Computed values

Ba3Ga3NbSi2O14 (space group P321)
functional: GW (G₀W₀@r²SCAN)
calculated least direct gap: 6.03 eV
quasiparticle weight at valence top: 0.77
quasiparticle weight at conduction bottom: 0.81
calculated band gap with spin-orbit coupling: 5.94 eV
calculated least direct gap with spin-orbit coupling: 6.03 eV

HoLu2N3 (space group P-3m1)
functional: HSE06
remark: 4f levels left out
calculated least direct gap: 1.50 eV

LaGd3O4Br4 (space group Amm2)
functional: HSE06
calculated least direct gap: 5.55 eV

RbIO4 (space group I41/a)
functional: HSE06
calculated least direct gap: 4.58 eV

Gd2S3-type Y2O3 (space group Pnma)
functional: GW (G₀W₀@r²SCAN)
calculated least direct gap: 4.82 eV
quasiparticle weight at valence top: 0.77
quasiparticle weight at conduction bottom: 0.83
calculated band gap with spin-orbit coupling: 4.82 eV
calculated least direct gap with spin-orbit coupling: 4.82 eV
experiment: Y2O3 (Ia-3): band gap = 5.6 eV (approximate value)

VNbMnO6 (space group Pca21)
functional: HSE06
calculated least direct gap: 2.26 eV

Ac2TbRb3Se6 (space group C2/m)
functional: HSE06
remark: 4f levels left out
calculated least direct gap: 3.34 eV
calculated band gap with spin-orbit coupling: 2.94 eV
calculated least direct gap with spin-orbit coupling: 3.25 eV

ScSiTe3 (space group R-3)
functional: HSE06
calculated least direct gap: 1.76 eV

C8H7O9Tb (space group P-1)
functional: HSE06
remark: 4f levels left out
calculated least direct gap: 6.14 eV

Mg2PaPuO8 (space group Cmmm)
functional: r2SCAN
calculated least direct gap: 1.12 eV
calculated band gap with spin-orbit coupling: 0.93 eV

C10H10Cl5FeN2 (space group Ama2)
functional: HSE06
calculated least direct gap: 2.95 eV

ScCsP2Se2S5 (space group C2)
functional: HSE06
calculated least direct gap: 2.65 eV
calculated band gap with spin-orbit coupling: 2.64 eV

CaC2-type BaO2
functional: HSE06
calculated least direct gap: 3.82 eV

alpha-quartz-type GaAsO4 (space group P3121)
functional: LDA
calculated least direct gap: 3.49 eV

NpAgY2O8 (space group C2/m)
functional: HSE06
calculated least direct gap: 2.25 eV
calculated band gap with spin-orbit coupling: 2.19 eV
calculated least direct gap with spin-orbit coupling: 2.24 eV

Mg2ScCr3S8 (space group R-3m)
functional: HSE06
calculated least direct gap: 2.89 eV